Simulation summary

r²SCAN predicts that orthorhombic CoNiSnO$_{4}$ in Imma, orthorhombic (remark: another spin order may be lower) has a total spin moment of 1.00 μB/formula unit.

r2SCAN+rVV10 gives ternary skutterudite Rh$_{2}$Ge$_{3}$Se$_{3}$ a total spin moment of 0.00 μB/formula unit.

PBE predicts that tetragonal Fe$_{2}$Pd in I4/mmm, tetragonal has a total spin moment of 5.82 μB/formula unit.

r2SCAN+rVV10 gives monoclinic RbAcSiSe$_{4}$ in P2$_{1}$, monoclinic a total spin moment of 0.00 μB/formula unit.

r²SCAN gives monoclinic ScTi$_{3}$Mn$_{8}$ in Cm, monoclinic a total spin moment of 0.00 μB/formula unit.

r²SCAN predicts that trigonal LiUOsO$_{6}$ in P-31c, trigonal has a total spin moment of 0.00 μB/formula unit.

r²SCAN gives cubic Nb$_{6}$AlSb in Pm-3, cubic (remark: the magnetic order is undecided) a total spin moment of 1.27 μB/formula unit.

PBEsol gives cubic MgV$_{4}$S$_{8}$ in F-43m, cubic a total spin moment of 5.91 μB/formula unit.

r²SCAN predicts that rhombohedral TlWF$_{6}$ in R-3m, rhombohedral (remark: the magnetic order is undecided) has a total spin moment of 1.00 μB/formula unit.

r2SCAN+rVV10 gives triclinic Al$_{3}$NTe$_{3}$ in P1, triclinic a total spin moment of 0.00 μB/formula unit.

r²SCAN gives cubic Ti$_{3}$Mn$_{4}$Cr in Im-3m, cubic (remark: doubtful; another spin order may be lower) a total spin moment of 12.16 μB/formula unit.

r²SCAN predicts that trigonal Cu$_{5}$Si$_{3}$ in P-3m1, trigonal has a total spin moment of 0.00 μB/formula unit.

r²SCAN gives monoclinic Cs$_{2}$Rb$_{3}$Ti$_{8}$O$_{18}$ in Pm, monoclinic (remark: the magnetic order is undecided) a total spin moment of 1.00 μB/formula unit.

r²SCAN predicts that cubic Mn$_{8}$Co$_{16}$Si$_{7}$As in Fm-3m, cubic has a total spin moment of 41.00 μB/formula unit.

PBEsol predicts that trigonal SrMn$_{2}$As$_{2}$ in P-3m1, trigonal (remark: not the ground state) has a total spin moment of 4.60 μB/formula unit.

r²SCAN gives monoclinic Pt$_{5}$B$_{2}$ in C2/c, monoclinic a total spin moment of 0.00 μB/formula unit.

PBEsol predicts that tetragonal EuAu$_{3}$Ga in I4mm, tetragonal (remark: another spin order may be lower) has a total spin moment of 6.93 μB/formula unit.

r²SCAN gives LiCu2NbS4 in I-4 a total spin moment of 0.00 μB/formula unit.

r²SCAN gives cubic UAu$_{4}$Al in F-43m, cubic (remark: another spin order may be lower) a total spin moment of 3.02 μB/formula unit.

r²SCAN gives trigonal NiB$_{2}$O$_{4}$F in P3$_{2}$, trigonal (remark: another spin order may be lower) a total spin moment of 1.93 μB/formula unit.

r²SCAN gives orthorhombic VMn$_{2}$B$_{3}$ in Cmcm, orthorhombic (remark: the magnetic order is undecided) a total spin moment of 0.00 μB/formula unit.

r²SCAN predicts that V2Ni3 in Cmcm (remark: other calculations of this phase find no net moment) has a total spin moment of 1.98 μB/formula unit.

r²SCAN predicts that hexagonal ThPtGe in P6$_{3}$mc, hexagonal has a total spin moment of 0.00 μB/formula unit.

PBEsol predicts that Ni3Ag5 in Cmmm (remark: other calculations of this phase find no net moment) has a total spin moment of 0.65 μB/formula unit.

r²SCAN predicts that orthorhombic Hf$_{4}$Fe$_{3}$Co in Pmmm, orthorhombic (remark: another spin order may be lower) has a total spin moment of 1.42 μB/formula unit.

r²SCAN predicts that Pd11Tl5 in I4/mmm has a total spin moment of 0.00 μB/formula unit.

r²SCAN gives orthorhombic BaFe$_{2}$C$_{2}$O$_{7}$ in Cmcm, orthorhombic a total spin moment of 0.00 μB/formula unit.

r²SCAN gives tetragonal W$_{5}$Si$_{3}$ in I4/mcm, tetragonal a total spin moment of 0.00 μB/formula unit.

r²SCAN predicts that cubic Ag$_{2}$Si in Fm-3m, cubic has a total spin moment of 0.00 μB/formula unit.

r2SCAN+rVV10 gives ZrPdCu in P4/nmm a total spin moment of 0.00 μB/formula unit.

PBEsol gives ErPdBi in F-43m (remark: other calculations of this phase find no net moment) a total spin moment of 2.71 μB/formula unit.

r2SCANh gives trigonal Zn$_{4}$ZrMo$_{6}$N$_{12}$ in P312, trigonal a total spin moment of 0.00 μB/formula unit.